Calculated properties

HfVRh<sub>6</sub> (P4/mmm) | DFT-r2SCAN | bare plasma frequency ω<sub>pl</sub>: 5.28 eV | rms Fermi velocity ⟨v_F²⟩^(1/2): 5.10 ×10⁵ m/s | ρ<sub>0λ</sub> product: 9.72 ×10⁻¹⁶ Ω m² | lowest free-carrier plasma energy: 4.90 eV | ω<sub>p</sub>,max: 5.46 eV | product of bulk resistivity and mean free path (ρ<sub>0λ</sub>) along the optimal axis: 9.25 ×10⁻¹⁶ Ω m²